{"compound": "Lu3AuO6", "space_group": "P-1", "method": "r2SCAN meta-GGA", "ΔE_f [eV per atom]": -2.97}